Calculated properties

1. MoNpO$_6$Sr$_2$ (P2$_1$/c), 237Np Mössbauer spectrum: r2SCAN meta-GGA δ(Np) relative to NpAl$_2$ -32 mm/s
2. GaAlB2As4 (Amm2), Pb substituting for Ga, 1 in 4: DFT (PBEsol) substitution energy E$_{sub}$ 2.42 eV